Computed values

Within DFT (r2SCAN), Sr₃Ga₄Al₂ [C2/m, monoclinic] is found to have a CIELAB lightness L* of 80, a CIE 1976 a* coordinate of -2, a yellowness (b*) of 0.00 and a CIE 1976 a,b chroma of 2.
Within DFT (r2SCAN), Nd₄N₂Se₃ [C2/c, monoclinic] is found to have a principal EFG component Vzz at the N site of 0.90 ×10²¹ V/m², a (Vxx − Vyy)/Vzz at the N site of 0.32, an absolute value of eQV_zz/h at the nitrogen nucleus of 0.444 MHz and a position of the highest-frequency peak in the nitrogen NQR spectrum of 0.369 MHz.
Within DFT (r2SCAN), SrGeOSe₂ [P2₁2₁2₁, orthorhombic] is found to have a 1D u_rms(Sr) at 298 K of 0.133 angstrom, a 1D u_rms(Ge) at 298 K of 0.100 angstrom, a 1D u_rms(O) at 298 K of 0.112 angstrom and a 1D u_rms(Se) at 298 K of 0.127 angstrom.
Cu13O7 [C2/m] was studied in r2SCAN+U+rVV10, where its maximum atomic magnetic moment μ_max equals 0.59 μB, its volume magnetization μ0M equals 0.00 T and its ferromagnetic stabilization energy relative to the lowest competing magnetic order equals -9 meV per magnetic atom.
Within WC, β-MgAgSb is found to have a wavenumber of the lowest-lying optical phonon at the Brillouin zone centre (negative if imaginary) of 49.46 1/cm.
The point defect Ho_In in chalcopyrite In₀.₅Al₀.₅As (growth conditions most conducive to defect formation) was studied in r2SCAN+rVV10 with HSE06 band edges, where its formation energy in the 0 charge state with the Fermi level at the valence band maximum equals 1.72 eV and its formation energy in the -1 charge state with the Fermi level at the valence band maximum equals 4.11 eV.
Sc₅AsTe₅ [C2/m, monoclinic] was studied in r2SCAN+rVV10, where its elastic stiffness constant C44 equals 30.4 GPa, its elastic stiffness constant C55 equals 50.0 GPa, its elastic stiffness constant C66 equals 29.3 GPa, its elastic stiffness constant C15 equals -16.4 GPa, its elastic stiffness constant C25 equals 1.5 GPa and its elastic stiffness constant C35 equals 11.1 GPa.
the B₂O₃–ML MoSe₂ interface was studied in DFT (r2SCAN) (remark: a learned potential made the glass; this method failed its lab check), where its insulator density equals 1.553 g/cm^3 and its optical permittivity of the dielectric equals 1.930.
Within r2SCAN with HSE06 band edges, the point defect Dy_Zn in ZnRhF₅ [C2/c, monoclinic] (remark: further charges may be stable) is found to have a photoluminescence linewidth at 300 K for recombination of a valence-band hole with the defect in charge state 0 of 0.55 eV.
RbNbBr₃Cl₃ [R3m, rhombohedral] was studied in r2SCAN+rVV10, where its avg. Bader vol. (Rb) equals 28.0 Å^3, its avg. Bader vol. (Nb) equals 11.3 Å^3, its avg. Bader vol. (Br) equals 36.5 Å^3 and its avg. Bader vol. (Cl) equals 32.1 Å^3.
Within r2SCAN+U, CrVAsO6 [P42nm] (at 300 K) is found to have a median free path ℓ of the phonons that carry heat of 89 nm, a median group velocity of heat-carrying phonons of 4.8 km s⁻¹ and a median phonon lifetime (heat-carrying modes) of 15 ps.
Within r2SCAN+U, BaNd₂CuO₅ [P4/mbm, tetragonal] is found to have a closest Cu–O contact distance of 1.93 angstrom, a closest Nd–O contact distance of 2.34 angstrom and a closest Ba–O contact distance of 2.92 angstrom.
Ca2Bi4Sb [I4/mmm] was studied in r2SCAN+rVV10, where its electronic DOS at the Fermi energy equals 0.48 per eV per atom.
LiSO₃F [C2/m, monoclinic] (+1.5% biaxial strain in (001), no Poisson relaxation) was studied in r2SCAN+D3(BJ) (remark: without LO-TO splitting), where its highest optical phonon frequency at Γ equals 1340 1/cm.
The (031) surface of PrAsO [Imm2] was studied in DFT (r2SCAN), where its surface energy equals 0.76 J/m2.
P-type conduction in Ga₄SnSb₂Te [I4̄2m, tetragonal] was studied in HSE06 + SOC, where its maximum PF/τ at 300 K equals 4.4 ×10¹⁰ W/(m K² s), its maximum PF/τ at 600 K equals 17 ×10¹⁰ W/(m K² s) and its maximum PF/τ at 900 K equals 35 ×10¹⁰ W/(m K² s).
Within r2SCAN+U, NbVO₄ [P2₁/c, monoclinic] is found to have a maximum sphere-projected spin moment of 1.54 μB and an energy by which the best altermagnetic configuration is favored over the best non-altermagnetic one of -33 meV per magnetic atom.
Sc₃C₂ [R3̄m, rhombohedral] (P = 5 GPa) was studied in DFT (r2SCAN), where its D(E) averaged from about 0.2 eV below to about 0.2 eV above EF equals 0.311 states/eV per atom.
CdSiPBi [I2₁2₁2₁, orthorhombic] (uniaxially strained by +2.4% along [010]) was studied in DFT (PBEsol), where its strain energy per atom equals 2.239 meV atom⁻¹ and its σ (uniaxial, tension positive) equals 1.164 GPa.
SrGeO₃ [P2₁2₁2₁, orthorhombic] was studied in r2SCAN + SOC, where its energy separation of the spin-split valence bands equals 0.00 meV and its conduction band spin-splitting energy equals 0.00 meV.
The point defect N_O in Bi₆TeO₁₂ [R3̄, rhombohedral] (Wyckoff site 18f, x = 0.04, y = 0.17, z = 0.88, optimal growth conditions for forming this defect) was studied in r2SCAN+rVV10 with HSE06 band edges, where its formation energy in the +1 charge state with the Fermi level at the valence band maximum equals 2.99 eV, its formation energy in the 0 charge state with the Fermi level at the valence band maximum equals 3.73 eV and its formation energy in the -1 charge state with the Fermi level at the valence band maximum equals 4.92 eV.
the trigonal SiO₂(101̄0)/BeO(0001)B heterojunction, fit 3 was studied in r2SCAN+rVV10 with HSE06 band edges, where its valence band offset Ev(film) − Ev(substrate) equals -0.618 eV and its conduction band offset Ec(film) − Ec(substrate) equals -2.35 eV.
Ca₄Sb₂Te [I4̄2d, tetragonal] (T = 600 K) was studied in r2SCAN+rVV10, where its median free path ℓ of the phonons that carry heat equals 11 nm, its median group velocity of heat-carrying phonons equals 2.3 km s⁻¹ and its median phonon lifetime (heat-carrying modes) equals 3.8 ps.
CaCu₃Ni₄O₁₂ [Im3̄, cubic] was studied in r2SCAN+U, where its Cu local moment equals 0.10 μB, its Ni local moment equals 1.02 μB and its O local moment equals -0.12 μB.